Computed values

Compound & Space group & Method & Result \\
\hline
C$_{13}$H$_{18}$N$_{2}$O$_{4}$S & No. 2 & r2SCAN+rVV10 & cell volume (Z = 2) 671.1 Å³ \\
C15 Ir$_{2}$Ca & - & PBE & unit cell volume (Z = 8) 435.0 Å³ \\